La2Ni7Ga12 (space group P-6, No. 174) by r²SCAN => Ni–Ga nearest-neighbor distance 2.39 Å, La–Ga nearest-neighbor distance 3.09 Å, La–Ni nearest-neighbor distance 3.13 Å
C8H6Cl2HgN4 (space group P2/c) by r²SCAN+rVV10 => band-gap shift per unit pressure -26.3 meV/GPa, calculated volume deformation potential of the band gap aV 0.50 eV, calculated V(∂Eg^dir/∂V) 0.34 eV, bulk modulus 19.1 GPa
RuIn3 (space group P42/mnm), +0.8% uniaxial strain along [110] by r²SCAN => V/N 22.6 Å³/atom
Sr4Ca3Sn3N2 (space group Cmmm, No. 65) by r²SCAN => Sr 4d projected DOS at the Fermi level (states/eV per Sr atom) 0.079, Ca 3d projected DOS at the Fermi level (states/eV per Ca atom) 0.028, Sn 5s projected DOS at the Fermi level (states/eV per Sn atom) 0.034, Sn 5p projected DOS at the Fermi level (states/eV per Sn atom) 0.21, N 2p projected DOS at the Fermi level (states/eV per N atom) 0.035
InAl5N5Sb (space group P3m1, No. 156) by r²SCAN+rVV10 => mass density 4.576 g/cm³, average nearest-neighbor distance ⟨dNN⟩ 1.988 Å, lattice parameter a 3.115 Å, length of lattice vector c 19.07 Å, average distance from the In site to its first coordination shell 2.258 Å
Ba2Sn3O8 (space group C2/m, No. 12) by r²SCAN => Raman shift of the strongest line 599 cm-1, Raman peak area percent (strongest line) 26, Raman scattering efficiency S of the strongest mode 71 ×10⁻⁹ per cm per sr, Raman efficiency (total) 280 ×10⁻⁹ per cm per sr, average electronic dielectric constant 3.53
NaCaTmBr6 (space group P-31c, No. 163) by r²SCAN+rVV10 => density-of-states mass of conduction electrons 3.7 m0, conduction band effective density of states Nc at 300 K 1.8e+20 cm^-3, gap to the next-higher conduction band 0.00 eV, hole effective mass mp* 1.9 m0, hole density-of-states effective mass 2.9 m0, valence band effective density of states Nv at 300 K 1.2e+20 cm^-3
4H-zinc selenide, n-type conduction by r²SCAN + spin-orbit coupling => S (900 K, doping 1e+18 cm⁻³) -379 μV/K, S (900 K, doping 1e+19 cm⁻³) -193 μV/K, S (900 K, doping 1e+20 cm⁻³) -67 μV/K
Mg3Cu2Al7 (space group R-3m, No. 166) by r²SCAN => reflectivity at 450 nm 81 %, reflectivity at 550 nm 80 %, reflectivity at 633 nm 79 %, reflectivity at 650 nm 79 %
K2ZnV2O7 (space group P4_2/mnm, No. 136), temperature: 300 by Boltzmann equation in r²SCAN+U => average frequency-normalised phonon broadening at 300 K from r2SCAN+U Boltzmann transport calculations 10.47 %
orthorhombic TiP2S6(100) on anosovite-type Ta3N5(110) by r²SCAN+rVV10 => W_sep 0.26 J/m^2, closest atomic contact across the interface 2.74 Å, dipole potential step across the interface -0.37 eV
Ta2O3F3 (space group Pmmn) by r²SCAN => mass density 6.24 g/cm³, crystal binding energy relative to isolated atoms 6.61 eV/atom, DOS(EF) 0.188 per eV per atom
sodium tungstate (space group Fd-3m, No. 227) by r²SCAN => energy separation between the two highest valence bands 0.00 eV
TaPd3 (space group Pmmn), (010) surface by r²SCAN => vacuum work function 4.78 eV
Cs2TeO2F4 (space group I4/mmm), (101) surface by band alignment in G0W0 (on r²SCAN's bands) => G0W0 ionization potential of the most stable surface 8.44 eV, E_vac − E_CBM (G_0W_0) 1.24 eV
CoPd2Ni (space group P4/mmm, No. 123) by HSE06 (remark: doubtful: it relaxed to a cell whose proportions differ from the given one's by over 8%) => magnetic moment 0.96 μB/atom